## Ba2SrPt4Sn3 (space group P-4m2)
DFT (r2SCAN) results
principal EFG component Vzz at the Ba site: -5.88 ×10²¹ V/m²
EFG asymmetry parameter η at the Ba site: 0.43
modulus of the barium nuclear quadrupole coupling e²Qq/h: 33.6 MHz
highest-frequency Ba NQR line: 17.3 MHz
principal EFG component Vzz at the Sr site: 9.06 ×10²¹ V/m²
EFG asymmetry parameter η at the Sr site: 0.00

## Ba5SrZrO8 (space group Immm)
SevenNet-l3i5 (machine-learned potential) results
cell volume per atom: 21.0 A^3/atom